DFT results

Within r²SCAN+rVV10, melt-quenched amorphous silicon bismuth hafnium oxide (Si0.5Bi0.39Hf0.11O1.805) (remark: a learned potential made the glass) is found to have an ε∞ of 3.57 and an ε(0) of 14.8.
melt-quenched amorphous SiBON (29.8 at.% Si, 9.9 at.% B, 32 at.% O and 28.3 at.% N) was studied in r²SCAN+rVV10 (remark: a learned potential made the glass), where its ε∞ equals 2.85 and its ε(0) equals 5.18.
Within r²SCAN+rVV10, amorphous Si36Al35Hf29 oxynitride with 20% N (remark: a learned potential made the glass) is found to have an ε∞ of 3.42 and an ε(0) of 10.2.
Within r²SCAN+rVV10, melt-quenched amorphous Se-Ge (9 at.% Ge, balance Se) (remark: a learned potential made the glass) is found to have an ε∞ of 6.89 and an ε(0) of 9.29.
Within r²SCAN+rVV10, melt-quenched amorphous Se-Sb (43 at.% Sb, balance Se) (remark: a learned potential made the glass) is found to have an ε∞ of 12.4 and an ε(0) of 35.1.
melt-quenched amorphous SiAlON (21.3 at.% Si, 18.9 at.% Al, 37.7 at.% O and 22.1 at.% N) was studied in r²SCAN+rVV10 (remark: a learned potential made the glass), where its ε∞ equals 3.12 and its ε(0) equals 7.60.
melt-quenched amorphous aluminum silicon yttrium oxide (Al0.5Si0.3Y0.2O1.65) was studied in r²SCAN+rVV10 (remark: a learned potential made the glass), where its ε∞ equals 2.79 and its ε(0) equals 8.27.
Within r²SCAN+rVV10, melt-quenched amorphous indium zinc aluminum oxide (In0.56Zn0.28Al0.16O1.36) (remark: a learned potential made the glass) is found to have an ε∞ of 4.18 and an ε(0) of 18.1.
Within r²SCAN+rVV10, melt-quenched amorphous Se-As (23 at.% As, balance Se) (remark: a learned potential made the glass) is found to have an ε∞ of 7.90 and an ε(0) of 9.88.
melt-quenched amorphous SiBON (23.7 at.% Si, 17.1 at.% B, 31.4 at.% O and 27.8 at.% N) was studied in r²SCAN+rVV10 (remark: a learned potential made the glass), where its ε∞ equals 2.88 and its ε(0) equals 5.28.
amorphous Si87Ba13 oxynitride with 55% N was studied in r²SCAN+rVV10 (remark: a learned potential made the glass), where its ε∞ equals 3.27 and its ε(0) equals 8.54.
Within r²SCAN+rVV10, melt-quenched amorphous Te-Si (33 at.% Si, balance Te) (remark: a learned potential made the glass) is found to have an ε∞ of 8.47 and an ε(0) of 11.4.
melt-quenched amorphous aluminum niobium lanthanum oxide (Al0.7Nb0.24La0.06O1.74) was studied in r²SCAN+rVV10 (remark: a learned potential made the glass), where its ε∞ equals 3.42 and its ε(0) equals 12.4.
melt-quenched amorphous SiLaON (36.1 at.% Si, 4.5 at.% La, 20.8 at.% O and 38.7 at.% N) was studied in r²SCAN+rVV10 (remark: a learned potential made the glass), where its ε∞ equals 3.65 and its ε(0) equals 9.36.
Within r²SCAN+rVV10, melt-quenched amorphous HfLaON (27.9 at.% Hf, 7.4 at.% La, 60.1 at.% O and 4.5 at.% N) (remark: a learned potential made the glass) is found to have an ε∞ of 4.46 and an ε(0) of 21.7.
Within r²SCAN+rVV10, melt-quenched amorphous Se-As-Ge (29 at.% As and 28 at.% Ge, balance Se) (remark: a learned potential made the glass) is found to have an ε∞ of 9.39 and an ε(0) of 13.4.